Calculated properties

(100) PbSiO₄ surface in I4₁/amd, no. 141; HSE06, with the vacuum from r2SCAN+rVV10; surface HSE06 ionization potential 9.13 eV; surface electron affinity (EA) from the HSE06 hybrid functional 7.08 eV